With r²SCAN+D3(BJ), we obtain for bismuth selenide bromide (BiSeBr) (P21/m) a theoretical energy gap of 1.59 eV. As measured, BiSeBr (Pnma) has an optical gap of 1.54 eV (light polarised E perpendicular to c).
Calculations on La2TiIr3Si4 (P-4m2) with r²SCAN yield a theoretical energy gap of 0.00 eV.
Calculations on NiC4O4·4H2O (C2/c) with HSE yield a theoretical energy gap of 3.48 eV.
Calculations on inverse perovskite InLu3N with r²SCAN yield a theoretical energy gap of 0.00 eV.
Calculations on BF7Sn2 (Pnma) with HSE yield a theoretical energy gap of 5.41 eV.
Calculations on As2C6Cl2S4 (P21/c) with HSE06+D3(BJ) yield a theoretical energy gap of 0.00 eV.
With HSE, we obtain for BiCu5O5 (C2/m) a theoretical energy gap of 0.00 eV.
With HSE, we obtain for K3FeTa2O9 (P-3m1) a theoretical energy gap of 0.00 eV.
Calculations on La3CuGeSe7 (P63) (on the r2SCAN+rVV10 structure) with CAM-B3LYP yield a theoretical energy gap of 4.78 eV. Measurements on it find a band gap of 2.0 eV (hexagonal, approximate value).
With GGA-PBEsol, we obtain for cadmium germanium diphosphide (CdGeP2) (R3m) a theoretical energy gap of 0.00 eV. In the lab, CdGeP2 (I-42d) shows a band gap of 1.8 eV.
Calculations on hafnium(IV) silicate (HfSiO4) (I41/amd) with r²SCAN yield a theoretical energy gap of 6.02 eV. When HfSiO4 (amorphous) is measured, the band gap is 6.0 eV.
With DD-r²SCANH, we obtain for BaSrTe2 (P4/mmm) a theoretical energy gap of 2.96 eV.
With r²SCAN+rVV10, we obtain for Ni2V3 (I4/mmm) (under uniaxial strain of +1% in the [001] direction) a theoretical energy gap of 0.00 eV.
Calculations on the Ba2Li3N4Ta(001) surface (C2/c) (4.8-Å-thick slab) with HSE yield a theoretical energy gap of 1.88 eV.
Calculations on montebrasite (AlHLiO5P) with r²SCAN+D3 yield a theoretical energy gap of 6.85 eV.
Calculations on Al4La6Mg19 (F-43m) with r²SCAN yield a theoretical energy gap of 0.00 eV.
With HSE, we obtain for CdAlAsSe (Pmn21) a theoretical energy gap of 1.97 eV.
With r²SCAN, we obtain for Ba3La2N6U (C2/m) a theoretical energy gap of 0.44 eV.
With r²SCANh, we obtain for Al2CTe (I-42d) a theoretical energy gap of 1.55 eV.
Calculations on Cs2RuBr2F4 (Fmmm) with HSE yield a theoretical energy gap of 2.07 eV.
With BLYP, we obtain for CdPb4Te5 (I4/m) a theoretical energy gap of 0.22 eV.
Calculations on Ra4AcIr3O12 (C2/m) with r²SCAN yield a theoretical energy gap of 0.14 eV.
With r²SCAN, we obtain for O11P2W2 (Pnnm) a theoretical energy gap of 2.81 eV.
Calculations on GeSiTa (C2/c) with optB88-vdW yield a theoretical energy gap of 0.00 eV. As measured, GeSiTa (phase not stated) has a band gap of 0 eV (metallic, no gap).